Computed values

BaCaZr2O6 in Imm2 by DFT-PBEsol => volume of the conventional unit cell 276.6 Å³, number of atoms in the cell 20, volume per atom 13.83 Å³
Zr3RuPt2 in P4/mmm by SG4 => volume of the conventional unit cell 106.7 Å³, number of formula units Z 1
Ba3CuSi2 in Pnma by DFT-r2SCAN => volume of the conventional unit cell (Z = 4) 783.8 Å³
RhPtZn2 in Fm-3m by DFT-r2SCAN => volume of the conventional unit cell 218.1 Å³, number of formula units Z 4
Ti3ZnAlIn in I4/mmm by DFT (LDA) => volume of the conventional unit cell 379.8 Å³, number of formula units Z 4, volume per atom 15.82 Å³
NaCaIrH6 in P4/nmm by DFT-PBEsol => volume of the conventional unit cell (18 atoms) 186.4 Å³
ZnGa2 in P-3m1 by r²SCAN+rVV10 => volume of the conventional unit cell 49.89 Å³, number of formula units Z 1, volume per atom 16.63 Å³
Ga2CrTeO8 in Cmmm by DFT-PBEsol => volume of the conventional unit cell 246.4 Å³, number of formula units Z 2
W3MoC4 in P-6m2 by PET-OMAD-S (machine-learned potential) => volume of the conventional unit cell 82.24 Å³, number of formula units Z 1
InSnF6 in Fm-3m by DFT-r2SCAN => volume of the conventional unit cell 591.4 Å³, number of formula units Z 4
PbAs2Sb2O9 in I4/mmm by PET-OMat-S (machine-learned potential) => volume of the conventional unit cell (28 atoms) 435.1 Å³
InBAl2Sb2P2 in Pmm2 by MACE-MPA-0 (machine-learned potential) => volume of the conventional unit cell (Z = 1) 187.7 Å³, volume per atom 23.46 Å³
Al2TaRu3 in P4/mmm by DFT-PBE => volume of the conventional unit cell 86.63 Å³, number of formula units Z 1
Nb5Al in Cmmm by DFT-r2SCAN => volume of the conventional unit cell (12 atoms) 211.8 Å³
α-Zn2V2O7 in C2/c by r²SCAN+rVV10 => volume of the conventional unit cell 565.4 Å³, number of formula units Z 4
PdNiAg2 in Pmmm by SevenNet-l3i5 (machine-learned potential) => volume of the conventional unit cell (Z = 1) 63.04 Å³, volume per atom 15.76 Å³
SiO2 (silica) in P6222 by LAK => volume of the conventional unit cell (9 atoms) 122.3 Å³, volume per atom 13.59 Å³
Ti2VSi3 in Amm2 by DFT-r2SCAN => volume of the conventional unit cell (Z = 2) 166.2 Å³, volume per atom 13.85 Å³
Hf2AlN MAX phase by DFT-PBEsol => volume of the conventional unit cell (8 atoms) 123.3 Å³, volume per atom 15.41 Å³
ordered Sn0.5Ge0.5Se2 in C2 by rMS-RPBEl (remark: doubtful: it relaxed to a cell whose proportions differ from the given one's by over 8%) => volume of the conventional unit cell (12 atoms) 410.6 Å³
Er4ZnIn3 in P4/mmm by r²SCAN+rVV10 => volume of the conventional unit cell (8 atoms) 192.2 Å³
MgGa2SnN4 in I-42m by DFT (LDA) => volume of the conventional unit cell (16 atoms) 197.2 Å³
Rb2MnCu3F10 in P-1 by PBE+U => volume of the conventional unit cell 253.3 Å³, number of atoms in the cell 16, volume per atom 15.83 Å³
Ag2PS4 in I-42m by PET-OMat-S (machine-learned potential) => volume of the conventional unit cell 339.8 Å³, number of formula units Z 2, volume per atom 24.27 Å³
Li4Sc3InS8 in R-3m by DFT-r2SCAN => volume of the conventional unit cell (hexagonal axes) 872.6 Å³, number of atoms in the cell 48
CrB2 (chromium diboride) in I41/amd by DFT-r2SCAN => volume of the conventional unit cell 93.24 Å³, number of atoms in the cell 12
BiF3 (bismuth trifluoride) in P63/m by DFT-r2SCAN => volume of the conventional unit cell 121.0 Å³, number of atoms in the cell 8
SrAuAl6 in P4/mmm by PET-MAD-S 1.6 (machine-learned potential) => volume of the conventional unit cell (Z = 1) 163.8 Å³
Hf2FeCu in Fm-3m by PET-OMat-S (machine-learned potential) => volume of the conventional unit cell (Z = 4) 257.8 Å³, volume per atom 16.11 Å³
MoPt in Pmma by DFT-PBEsol => volume of the conventional unit cell (4 atoms) 59.50 Å³, volume per atom 14.88 Å³
ZrTe2 (zirconium ditelluride) in Cmce by DFT (LDA) => volume of the conventional unit cell (Z = 4) 355.4 Å³, volume per atom 29.62 Å³
VMo2N3 in R32 by HSE12 => volume of the conventional unit cell (hexagonal axes, Z = 3) 167.3 Å³